Computed values

| crystal | symmetry | functional | result |
|---|---|---|---|
| diamond cubic Sn | - | DFT (r2SCAN) | volume of the unit cell 283.4 Å³; number of atoms in the cell 8 |
| Cd₂TeS | P3m1 | r2SCANh | cell volume 119.9 Å³; number of formula units Z 1 |